DFT results

## Rb3KCu2Sb2 (space group Pm)
r2SCAN meta-GGA results
unit cell volume (8 atoms): 283.2 Å³
volume per atom: 35.41 Å³

## Ta<sub>2</sub>Ru<sub>5</sub>SnB<sub>2</sub> (space group P4/mbm, #127)
DFT (PBE) results
unit cell volume: 271.0 Å³
number of formula units Z: 2

## W<sub>2</sub>Si<sub>3</sub>C<sub>5</sub> (space group I-4m2, #119)
PET-MAD-S 1.6 (machine-learned potential) results
conventional cell volume (Z = 2): 225.9 Å³
volume per atom: 11.29 Å³

## YCu<sub>2</sub>Zn<sub>4</sub> (space group I4/mmm, #139)
r2SCAN meta-GGA results
cell volume (14 atoms): 211.3 Å³
volume per atom: 15.09 Å³

## Li<sub>2</sub>IrAl (space group F-43m, #216)
DFT (PBE) results
cell volume V: 213.9 Å³
number of atoms in the cell: 16

## La3SmFe2Ga2O12 (space group R32)
r2SCAN meta-GGA results
unit cell volume (hexagonal axes, Z = 3): 709.8 Å³

## BaH<sub>2</sub> (space group Fm-3m, #225)
DFT (PBE) results
unit-cell volume (Z = 4): 253.8 Å³

## CsRbPt<sub>3</sub>S<sub>4</sub> (space group Fmm2, #42)
DFT (PBEsol) results
cell volume V (Z = 4): 923.1 Å³

## SrOsRuO<sub>6</sub> (space group P312, #149)
r2SCAN meta-GGA results
cell volume (9 atoms): 123.9 Å³
volume per atom: 13.76 Å³

## Sr<sub>2</sub>Pt<sub>3</sub>Zn (space group R-3m, #166)
DFT (PBEsol) results
unit cell volume (hexagonal axes, Z = 3): 347.7 Å³

## LiYF<sub>4</sub> (space group I4<sub>1</sub>/a, #88)
r2SCAN meta-GGA results
unit cell volume (Z = 4): 285.4 Å³
volume per atom: 11.89 Å³

## C<sub>7</sub>H<sub>5</sub>NO<sub>5</sub>Sr (space group P-1, #2)
r²SCAN+rVV10 results
cell volume: 376.2 Å³
number of atoms in the cell: 38